Calculated properties

compound, symmetry, case, method, remark, result
GaCrGeO6, P42nm, -, r2SCAN+U, -, root-mean-square displacement of oxygen along the c axis at 298 K 0.060 Å; rms thermal displacement of O atoms normal to the c axis at 298 K 0.068 Å
tetragonal GaAg2BSe4, I-4, -, r2SCAN with spin–orbit coupling, -, undoped a-axis Seebeck coefficient at 900 K -498 uV/K; intrinsic c-axis thermopower at 900 K -625 uV/K
orthorhombic vanadium pentoxide, Pbam, -, r²SCAN, -, Pugh's ductility index (B/G) 1.35; longitudinal wave velocity 4.78 km/s; shear-wave speed cs 2.92 km/s; mean acoustic wave velocity 3.22 km/s; θD 401 K; minimum lattice thermal conductivity κ_min 1.0 W m-1 K-1
ScGaSiO5, Cc, -, r²SCAN, -, V/N 11.2 Å^3/atom
orthorhombic ZnMg2SeS2, Cmc21, Ho_Zn, r2SCAN with HSE06 band edges, further charges may be stable, full width at half maximum of the emission band at room temperature for hole capture at charge 0 0.45 eV
TlAlW2O8, P-3m1, -, r²SCAN, -, energy above hull (E_hull) 18 meV per atom; energy of cohesion 6.06 eV per atom; crystallographic density Dx 6.07 g/cm3; formation energy E_f calculated with spin–orbit coupling (SOC) -2.339 eV per atom
LaHfO glass (atomic ratio La:Hf:O = 18.2:18.2:63.6), -, "Ag_i, mean across sites", HSE, this method missed its lab check; a learned potential made the glass; only 1 of 6 sites gave a value, vertical transition level (+1 → 0) relative to the valence band maximum 4.95 eV; vertical (Franck–Condon) +1 → 0 transition level below the CBM 0.30 eV
Y4GeSb2Se, P2/m, -, r2SCAN+rVV10, -, stiffness matrix element C11 126 GPa; stiffness matrix element C12 35.8 GPa; stiffness matrix element C13 48.3 GPa; stiffness matrix element C22 121 GPa; stiffness matrix element C23 51.2 GPa; stiffness matrix element C33 112 GPa